Calculated properties

the scandium niobium oxide ScNbO4 in P-4m2 was studied in GGA-PBE, where its unit-cell volume equals 64.68 Å³, its number of formula units Z equals 1 and its volume per atom equals 10.78 Å³.